Simulation summary

crystal & space group & system & functional & best-to-worst-axis S²σ ratio at 300 K from AMSET, at the electron concentration that maximizes the best-axis S²σ & ZT at optimal n-type doping (T = 300 K, assumed κ$_{L}$) & deformation potential Ξ of the conduction band [eV] & electronic dielectric constant supplied to AMSET & low-frequency dielectric constant used as input to AMSET & effective polar-optical-phonon (POP) energy [meV] \\
\hline
Ag$_{2}$GaBSe$_{4}$ & I$\bar{4}$ & temperature: 300, carriers: electrons, doping: 19 & r²SCAN & 1.0 & 0.17 & 6.5 & 8.0 & 10.7 & 22 \\